DFT results

Q: What does optB88-vdW give for Cu10NiCo (C2/m) (remark: another spin order may be lower)?
A: The total magnetic moment per formula unit is 1.15 μB.